| Compound | Space group | Theory | Result |
|---|---|---|---|
| BaPtZn2Sn | I4mm | BLYP | unit cell volume (Z = 2) 257.7 Å³ |
| hexagonal Al3 Cs1 Si7 Th4 | P-6m2 | r2SCAN meta-GGA | unit cell volume 347.9 Å³; number of formula units Z 1; volume per atom 23.19 Å³ |
| tetragonal Al2 Cu1 Rh1 | P4/mmm | r2SCAN meta-GGA | unit cell volume (4 atoms) 52.36 Å³ |
| monoclinic Al1 K3 Te3 | P2_1/c | r2SCAN meta-GGA | unit cell volume 1075 Å³; number of atoms in the cell 28 |
| monoclinic Ba1 Bi1 Cu1 S3 | P2_1/m | r2SCAN meta-GGA | unit cell volume (Z = 2) 303.7 Å³ |
| ZrAgIn2 | P4/mmm | LAK | unit cell volume 88.99 Å³; number of atoms in the cell 4 |
| tetragonal C8 Co1 Ru3 Sc4 | I-42m | r²SCAN+rVV10 | unit cell volume 356.8 Å³; number of atoms in the cell 32; volume per atom 11.15 Å³ |
| monoclinic Fe1 O1 Se1 | P2_1/c | DFT (PBEsol) | unit cell volume (Z = 4) 139.6 Å³ |